| compound | symmetry | method | result | expt. |
|---|---|---|---|---|
| AlPO4 | Pnma | r2SCAN, harmonic, at constant volume | harmonic heat capacity at 298 K by r2SCAN 90.0 J/(mol K) | AlPO4 (phase not stated): heat capacity = 93.2 J/(mol K) (single crystal, 298 K) |
| orthorhombic CoNiRu₆ | Cmmm | PBEsol+DMFT | electronic heat capacity coefficient γ 100.48 mJ/(mol K²) | - |